Calculated properties

- CeLaLi2O2Se2 in P4mm, #99: r2SCAN shifted to the HSE06 gap direct absorption onset at α = 1 μm⁻¹ 3.15 eV, theoretical excess of the optical onset over the energy gap 0.17 eV, direct absorption onset at α = 10 μm⁻¹ 5.95 eV, absorption coefficient at 589 nm from direct transitions 0.00 per μm, ideal solar conversion efficiency of a 0.5 micron thick PV cell without phonon-assisted absorption 2.5 %
- As2ClLa5O10 in C2/m, #12: r2SCAN shifted to the HSE06 gap direct absorption onset at α = 1 μm⁻¹ 4.64 eV, theoretical excess of the optical onset over the energy gap 0.10 eV, direct absorption onset at α = 10 μm⁻¹ 5.10 eV, absorption coefficient at 589 nm from direct transitions 0.00 per μm, ideal solar conversion efficiency of a 0.5 micron thick PV cell without phonon-assisted absorption 0.0 %
- K2NaMnO4 in Fddd: r2SCAN+U shifted to the HSE06 gap direct absorption onset at α = 1 μm⁻¹ 3.87 eV, theoretical excess of the optical onset over the energy gap 0.02 eV, direct absorption onset at α = 10 μm⁻¹ 3.91 eV, absorption coefficient at 589 nm from direct transitions 0.00 per μm, ideal solar conversion efficiency of a 0.5 micron thick PV cell without phonon-assisted absorption 0.1 %
- C8H6N2 in P2_12_12_1, #19: r2SCAN+rVV10 shifted to the HSE06 gap direct absorption onset at α = 1 μm⁻¹ 3.71 eV, theoretical excess of the optical onset over the energy gap 0.10 eV, direct absorption onset at α = 10 μm⁻¹ 3.89 eV, absorption coefficient at 589 nm from direct transitions 0.00 per μm, ideal solar conversion efficiency of a 0.5 micron thick PV cell without phonon-assisted absorption 0.5 %
- Ca2MgMn2O8·2H2O in P-1, #2: r2SCAN+U shifted to the HSE06 gap direct absorption onset at α = 1 μm⁻¹ 3.76 eV, theoretical excess of the optical onset over the energy gap 0.12 eV, direct absorption onset at α = 10 μm⁻¹ 3.82 eV, absorption coefficient at 589 nm from direct transitions 0.00 per μm, ideal solar conversion efficiency of a 0.5 micron thick PV cell without phonon-assisted absorption 0.4 %
- bismuth metaphosphate in C222_1, #20: r2SCAN shifted to the HSE06 gap direct absorption onset at α = 1 μm⁻¹ 6.52 eV, theoretical excess of the optical onset over the energy gap 0.07 eV, direct absorption onset at α = 10 μm⁻¹ 6.58 eV, absorption coefficient at 589 nm from direct transitions 0.00 per μm, ideal solar conversion efficiency of a 0.5 micron thick PV cell without phonon-assisted absorption 0.0 %
- SrV2SiO8 in P-3: r2SCAN shifted to the HSE06 gap direct absorption onset at α = 1 μm⁻¹ 4.91 eV, theoretical excess of the optical onset over the energy gap 0.19 eV, direct absorption onset at α = 10 μm⁻¹ 5.06 eV, absorption coefficient at 589 nm from direct transitions 0.00 per μm, ideal solar conversion efficiency of a 0.5 micron thick PV cell without phonon-assisted absorption 0.0 %
- AsCsNiO4 in R-3, #148: r2SCAN+U shifted to the HSE06 gap direct absorption onset at α = 1 μm⁻¹ 5.31 eV, theoretical excess of the optical onset over the energy gap 0.54 eV, direct absorption onset at α = 10 μm⁻¹ 5.54 eV, absorption coefficient at 589 nm from direct transitions 0.00 per μm, ideal solar conversion efficiency of a 0.5 micron thick PV cell without phonon-assisted absorption 0.0 %